{"compound": "Ba2Pd4ZnAs3", "space_group": "P-4m2", "method": "r2SCAN meta-GGA", "average Bader volume per Ba atom [Å³]": 24.3, "average Bader volume per Pd atom [Å³]": 20.3, "average Bader volume per Zn atom [Å³]": 15.2, "average Bader volume per As atom [Å³]": 21.3}
{"compound": "Rb2CuVTe4", "space_group": "Fddd, orthorhombic", "method": "r2SCAN+rVV10", "average Bader volume per Rb atom [Å³]": 29.3, "average Bader volume per Cu atom [Å³]": 16.2, "average Bader volume per V atom [Å³]": 12.5, "average Bader volume per Te atom [Å³]": 47.0}
{"compound": "NbO(PO4) (niobyl phosphate)", "space_group": "Pnma, orthorhombic", "method": "r2SCAN meta-GGA", "average Bader volume per Nb atom [Å³]": 9.1, "average Bader volume per P atom [Å³]": 2.7, "average Bader volume per O atom [Å³]": 15.9}
{"compound": "ScAsS3", "space_group": "Pnma", "method": "r2SCAN+rVV10", "average Bader volume per Sc atom [Å³]": 10.0, "average Bader volume per As atom [Å³]": 19.4, "average Bader volume per S atom [Å³]": 27.2}
{"compound": "InS", "space_group": "P63/mmc", "method": "r2SCAN+rVV10", "average Bader volume per In atom [Å³]": 22.7, "average Bader volume per S atom [Å³]": 30.1}
{"compound": "CaCdI4", "space_group": "C2/m, monoclinic", "method": "r2SCAN+rVV10", "average Bader volume per Ca atom [Å³]": 14.3, "average Bader volume per Cd atom [Å³]": 18.9, "average Bader volume per I atom [Å³]": 48.5}
{"compound": "Pd3GaAs", "space_group": "Pmc21, orthorhombic", "method": "r2SCAN meta-GGA", "average Bader volume per Pd atom [Å³]": 17.6, "average Bader volume per Ga atom [Å³]": 13.3, "average Bader volume per As atom [Å³]": 19.8}
{"compound": "CeThS4", "space_group": "P4/mmm", "method": "r2SCAN meta-GGA", "average Bader volume per Ce atom [Å³]": 18.4, "average Bader volume per Th atom [Å³]": 20.1, "average Bader volume per S atom [Å³]": 26.7}
{"compound": "HfTa5Mn4", "space_group": "P4/mmm, tetragonal", "method": "r2SCAN meta-GGA", "average Bader volume per Hf atom [Å³]": 16.1, "average Bader volume per Ta atom [Å³]": 16.1, "average Bader volume per Mn atom [Å³]": 13.9}
{"compound": "Sr2Ir3As4", "space_group": "Fmmm, orthorhombic", "method": "r2SCAN meta-GGA", "average Bader volume per Sr atom [Å³]": 18.7, "average Bader volume per Ir atom [Å³]": 20.2, "average Bader volume per As atom [Å³]": 23.7}
{"compound": "RbGdSe2", "space_group": "R-3m, rhombohedral", "method": "r2SCAN+rVV10", "average Bader volume per Rb atom [Å³]": 28.2, "average Bader volume per Gd atom [Å³]": 17.7, "average Bader volume per Se atom [Å³]": 38.5}
{"compound": "beta-PdCl2", "space_group": "R-3", "method": "r2SCAN+rVV10", "average Bader volume per Pd atom [Å³]": 16.5, "average Bader volume per Cl atom [Å³]": 25.9}
{"compound": "Ba2SbTeSe5", "space_group": "Cmc21, orthorhombic", "method": "r2SCAN+rVV10", "average Bader volume per Ba atom [Å³]": 28.0, "average Bader volume per Sb atom [Å³]": 23.4, "average Bader volume per Te atom [Å³]": 30.1, "average Bader volume per Se atom [Å³]": 34.3}
{"compound": "Ni2FeSe3", "space_group": "P21/m, monoclinic", "method": "r2SCAN+rVV10", "average Bader volume per Ni atom [Å³]": 11.5, "average Bader volume per Fe atom [Å³]": 10.6, "average Bader volume per Se atom [Å³]": 24.6}
{"compound": "RbZn(SO4)Cl", "space_group": "P21/c, monoclinic", "method": "r2SCAN meta-GGA", "average Bader volume per Rb atom [Å³]": 27.4, "average Bader volume per Zn atom [Å³]": 11.4, "average Bader volume per S atom [Å³]": 3.5, "average Bader volume per Cl atom [Å³]": 36.1, "average Bader volume per O atom [Å³]": 16.8}
{"compound": "CsNdZnTe3", "space_group": "Cmcm", "method": "r2SCAN+rVV10", "average Bader volume per Cs atom [Å³]": 39.4, "average Bader volume per Nd atom [Å³]": 20.9, "average Bader volume per Zn atom [Å³]": 16.9, "average Bader volume per Te atom [Å³]": 48.4}
{"compound": "GaTi3VSe8", "space_group": "R3m", "method": "r2SCAN meta-GGA", "average Bader volume per Ga atom [Å³]": 15.0, "average Bader volume per Ti atom [Å³]": 10.0, "average Bader volume per V atom [Å³]": 11.1, "average Bader volume per Se atom [Å³]": 28.6}
{"compound": "Sr5PbTe6", "space_group": "C2/m, monoclinic", "method": "r2SCAN+rVV10", "average Bader volume per Sr atom [Å³]": 20.6, "average Bader volume per Pb atom [Å³]": 28.0, "average Bader volume per Te atom [Å³]": 51.5}
{"compound": "YTeCl", "space_group": "Pmmn, orthorhombic", "method": "r2SCAN+rVV10", "average Bader volume per Y atom [Å³]": 15.6, "average Bader volume per Te atom [Å³]": 45.9, "average Bader volume per Cl atom [Å³]": 35.9}
{"compound": "CaAlTeO6", "space_group": "P-31c, trigonal", "method": "r2SCAN meta-GGA", "average Bader volume per Ca atom [Å³]": 12.0, "average Bader volume per Al atom [Å³]": 3.2, "average Bader volume per Te atom [Å³]": 8.5, "average Bader volume per O atom [Å³]": 14.5}
{"compound": "CaNiRhO4", "space_group": "C2/c, monoclinic", "method": "r2SCAN+U", "average Bader volume per Ca atom [Å³]": 11.5, "average Bader volume per Ni atom [Å³]": 9.3, "average Bader volume per Rh atom [Å³]": 11.4, "average Bader volume per O atom [Å³]": 12.0}
{"compound": "MgSnAsP", "space_group": "I212121, orthorhombic", "method": "r2SCAN+rVV10", "average Bader volume per Mg atom [Å³]": 7.0, "average Bader volume per Sn atom [Å³]": 23.5, "average Bader volume per As atom [Å³]": 37.6, "average Bader volume per P atom [Å³]": 35.9}
{"compound": "Cs2HfF6 (caesium hexafluorohafnate)", "space_group": "P-3m1, trigonal", "method": "r2SCAN meta-GGA", "average Bader volume per Cs atom [Å³]": 33.8, "average Bader volume per Hf atom [Å³]": 9.7, "average Bader volume per F atom [Å³]": 16.4}
{"compound": "Dy2Sb5", "space_group": "P21/m, monoclinic", "method": "r2SCAN+rVV10", "average Bader volume per Dy atom [Å³]": 17.8, "average Bader volume per Sb atom [Å³]": 32.1}